Calculated properties

## antifluorite Rb<sub>2</sub>S
SevenNet-l3i5 (machine-learned potential) results
unit cell volume (12 atoms): 486.2 Å³
volume per atom: 40.52 Å³

## Ba<sub>2</sub>Au (R-3m, rhombohedral)
r²SCAN results
unit cell volume (hexagonal axes, Z = 3): 452.9 Å³

## HgBiSb (C2/m)
r2SCAN+rVV10 results
volume of the conventional unit cell (Z = 4): 363.1 Å³
volume per atom: 30.26 Å³

## hcp Zn (P6<sub>3</sub>/mmc, hexagonal)
PET-OMat-S (machine-learned potential) results
cell volume: 30.13 Å³
number of atoms in the cell: 2
volume per atom: 15.06 Å³